Calculated properties

formula	space group	method	mean Os on-site force constant [N/m]	mean Si on-site force constant [N/m]
FeSi-type OsSi	P213, no. 198	r2SCAN meta-GGA	347	229